Computed values

Compound & Space group & Method & Result \\
\hline
CuBCl4 & P-42c & r²SCAN+rVV10 & unit cell volume 251.3 Å³; number of atoms in the cell 12 \\
CoF₂ & P4₂/mnm & DFT-PBEsol & volume of the unit cell (Z = 2) 68.55 Å³ \\
GeS₂ & P3̄m1 & DFT-PBE & cell volume 71.73 Å³; number of formula units Z 1 \\
t-ZrO₂ & - & DFT-r2SCAN & volume of the conventional unit cell 67.80 Å³; number of atoms in the cell 6 \\
Sn₃SSe₅ & P31m & PET-MAD-S 1.6+D3(BJ) (machine-learned potential) & unit-cell volume (Z = 1) 229.9 Å³; volume per atom 25.55 Å³ \\
TaSn₂S₅Se & Cm & PBE+D3(BJ) & unit cell volume 412.4 Å³; number of atoms in the cell 18 \\
NaLiNb₂S₄ & P3̄m1 & DFT (LDA) & conventional cell volume 129.0 Å³; number of formula units Z 1 \\
InGaAsSb & Pmm2 & PET-MAD-S 1.6+D3(BJ) (machine-learned potential) & unit-cell volume 224.9 Å³; number of formula units Z 2 \\
Na₂MgSnS₄ & P2/m & r²SCAN+rVV10 & cell volume (8 atoms) 159.8 Å³; volume per atom 19.97 Å³ \\
CdIrAl₂ & Cmcm & SOGGA & cell volume V (Z = 4) 269.8 Å³ \\
LaFClI & R3m & PBEsol+D3 & cell volume (hexagonal axes) 311.9 Å³; number of atoms in the cell 12 \\
Cu₂HgSe₂ & P2₁/c & DFT-r2SCAN & unit cell volume (Z = 2) 216.4 Å³ \\
Mn₂Rh₉Zn & P4/mmm & DFT-r2SCAN & unit cell volume 164.2 Å³; number of atoms in the cell 12; volume per atom 13.68 Å³ \\
GeH & P6₃mc & r²SCAN+D4 & unit-cell volume (8 atoms) 137.8 Å³ \\
Al₂Se₃ & Cmc2₁ & optB88-vdW & volume of the unit cell (Z = 4) 468.6 Å³; volume per atom 23.43 Å³ \\
calcite LuBO₃ & - & DFT-r2SCAN & unit cell volume (hexagonal axes) 340.5 Å³; number of formula units Z 6 \\
orthorhombic PdSi & - & DFT-PBEsol & volume of the conventional unit cell (8 atoms) 116.3 Å³; volume per atom 14.54 Å³ \\
Ba₃RuFe₂O₉ & P3̄m1 & r²SCAN+rVV10 & volume of the unit cell 188.5 Å³; number of formula units Z 1 \\
Ta₂Co₅NiAl₄ & I4/mmm & DFT-HSE06 & unit cell volume 289.4 Å³; number of formula units Z 2 \\
Li₃Be₂B₄ & C2/m & DFT-PBE & cell volume 175.3 Å³; number of atoms in the cell 18 \\
Cu₂ZnTiSe₄ & I4̄2m & DFT-PBEsol & volume of the conventional unit cell (Z = 2) 343.8 Å³; volume per atom 21.49 Å³ \\
C11H14ClNOS & P21 & r²SCAN+rVV10 & volume of the unit cell 574.2 Å³; number of atoms in the cell 58 \\
AlBNAs & R3m & DFT-PBEsol & cell volume V (hexagonal axes, 12 atoms) 148.8 Å³; volume per atom 12.40 Å³ \\
CsH₂P & Amm2 & r²SCAN+D3(BJ) & volume of the unit cell (Z = 2) 173.8 Å³ \\